First-principles data

Compound, Symmetry, Method, Result
Fe1 Ir2 O12 Sr7, #155, PBE+U, unit cell volume (hexagonal axes) 963.6 Å³; number of formula units Z 3
Ca6 Cd1 Mg2, #136, r2SCAN+rVV10, unit cell volume 612.4 Å³; number of formula units Z 2
Ag1 Au1 S4 Si1 Zn1, #82, WC, unit cell volume 323.1 Å³; number of atoms in the cell 16
Pb2 Rb2 S3, #12, HSE06, unit cell volume (14 atoms) 488.9 Å³
Nb4W5Mo, P4/mmm, r2SCAN, unit cell volume 166.0 Å³; number of formula units Z 1
Cs1 I1 O6 Ti1, #149, PBEsol, unit cell volume (9 atoms) 156.1 Å³; volume per atom 17.35 Å³
Nb3C2N, P63/mmc, r2SCAN, unit cell volume 134.4 Å³; number of formula units Z 2; volume per atom 11.20 Å³
O10 Sr1 V4, #2, r2SCAN+U, unit cell volume 385.5 Å³; number of atoms in the cell 30; volume per atom 12.85 Å³
Al1 B3 In2 N6, #157, PET-OMat-S (machine-learned potential), unit cell volume 118.8 Å³; number of formula units Z 1; volume per atom 9.900 Å³
B3 C2 Nb1 Zr5, #12, HSE06, unit cell volume 320.3 Å³; number of atoms in the cell 22
P4 Ru6 Ti1, #187, PET-OMAD-S (machine-learned potential), unit cell volume (Z = 1) 145.6 Å³
TiCo2Si6, P-3m1, PBEsol, unit cell volume (9 atoms) 124.6 Å³
As1 B1 O6 Ti1, #46, HSE06, unit cell volume 462.2 Å³; number of atoms in the cell 36
Ga1 Te2 Tl1, #156, rVV10, unit cell volume (Z = 2) 279.0 Å³
Ca2Rh3Co2B4, Fmmm, HSE06, unit cell volume 550.8 Å³; number of atoms in the cell 44; volume per atom 12.52 Å³
Cu2 O5 Ru1, #10, HSE06, unit cell volume (Z = 2) 161.8 Å³
L12 Pd3Au, Pm-3m, r2SCAN, unit cell volume (Z = 1) 62.39 Å³; volume per atom 15.60 Å³
Pt2GeSi, Pmn21, PBEsol, unit cell volume 124.5 Å³; number of atoms in the cell 8; volume per atom 15.56 Å³
Al1 In1 N7 Sc5, #8, PBEsol, unit cell volume 308.5 Å³; number of formula units Z 2
Ge2 Mn2 Nb1 Sc1, #31, PBE, unit cell volume (Z = 2) 189.5 Å³; volume per atom 15.79 Å³
ordered Si0.5Ge0.4Sn0.1, #44, PET-OMat-S (machine-learned potential), unit cell volume (20 atoms) 461.4 Å³
Br2 Sr2 Te1, #164, r2SCAN+D3(BJ), unit cell volume 175.4 Å³; number of formula units Z 1
double perovskite Sr2AlSbO6, -, r2SCAN, unit cell volume 469.2 Å³; number of formula units Z 4
ordered Sn0.6Si0.4, #74, r2SCAN, unit cell volume (20 atoms) 571.5 Å³; volume per atom 28.57 Å³